Q: What does HSE06 give for GaAl3N4 (Pm)?
A: The unit cell volume is 85.04 Å³ and the number of formula units Z is 1.

Q: What does r2SCAN+rVV10 give for pyrite-type CdSe2?
A: The unit cell volume is 293.0 Å³ and the number of atoms in the cell is 12.

Task: estimate the r2SCAN+U result for Ba3Al2MoO8 (P-3m1).
Answer: unit cell volume 206.1 Å³, number of atoms in the cell 14 and volume per atom 14.72 Å³

Task: estimate the r2SCAN+D3(BJ) result for BrCl (Cm).
Answer: unit cell volume 253.3 Å³ and number of formula units Z 4

Task: estimate the WC result for PbFeO3 (Pm-3m).
Answer: unit cell volume (5 atoms) 56.68 Å³

Task: estimate the r2SCAN+U result for BaLa3Cr3TiO12 (Pmmm).
Answer: unit cell volume 238.6 Å³ and number of atoms in the cell 20

Q: What does LDA give for ZrO2 (C2/m)?
A: The unit cell volume is 344.4 Å³ and the number of atoms in the cell is 24.

Q: What does PBEsol give for HgAlGaSe2Te2 (C2)?
A: The unit cell volume is 399.8 Å³ and the number of formula units Z is 2.